Computed values

According to the study of adsorption in HSE06+D4 (starting from r²SCAN's structures), the (110) surface of Ta2Nb2Ru (I4/mmm) has an E_ads(H) from HSE06+D4 of -1.26 eV.

According to the study of adsorption in HSE06+D4 (starting from r²SCAN+rVV10's structures), Ag2GeS3(310) (#36) (slab: large) has an E_ads(H) from HSE06+D4 of 0.57 eV.